r2SCAN gives BaIr4In2Sn4 in I-42m an energy above hull of 0.0 meV/atom, a cohesive energy of 4.87 eV/atom, a density of 10.93 g/cm³ and a formation energy with spin-orbit coupling of -0.448 eV/atom. r2SCAN+rVV10 with HSE06 band edges gives a substitutional N impurity at the O site in palladium(II) selenite (PdSeO3) in P2_1/m (site multiplicity 2, Wyckoff letter e, coordinates 0.29 0.25 0.94) an emission width at 300 K (hole capture at charge -1) of 0.36 eV. HSE06 predicts that EuO4N in Aem2 has a calculated layer band gap of 3.02 eV. a dielectric-dependent hybrid + spin-orbit coupling gives the Ba0.5Sr0.5HfO3/PbHfO3 interface, strained to PbHfO3 (001) a hole barrier from the first layer into the second of -1.127 eV, a calculated first layer's gap of 5.985 eV and a calculated second layer's gap of 3.484 eV.